orthorhombic Cs₃BiS₄ in Pnma by DFT (PBEsol) -> conventional cell volume 1105 Å³, number of formula units Z 4
rhombohedral GaAlS₃ in R3̄ by r2SCAN meta-GGA -> conventional cell volume (hexagonal axes) 531.4 Å³, number of atoms in the cell 30
rhombohedral B₂NP in R3m by DFT (PBEsol) -> conventional cell volume (hexagonal axes) 104.5 Å³, number of atoms in the cell 12, volume per atom 8.708 Å³
tetragonal MgAg₂Sn in P4/mmm by r2SCAN meta-GGA -> conventional cell volume (Z = 1) 77.69 Å³
Ag2PbPI in P3m1 by DFT-LDA -> conventional cell volume (5 atoms) 123.6 Å³
tetragonal MgHfN₂ in I4₁/amd by r2SCAN meta-GGA -> conventional cell volume (Z = 4) 178.4 Å³
trigonal LiScTe₂ in P3̄m1 by r2SCAN meta-GGA -> conventional cell volume (4 atoms) 104.0 Å³, volume per atom 26.01 Å³
FeCoPd4Ni5 in Cm by DFT (PBEsol) -> conventional cell volume (Z = 2) 266.8 Å³, volume per atom 12.13 Å³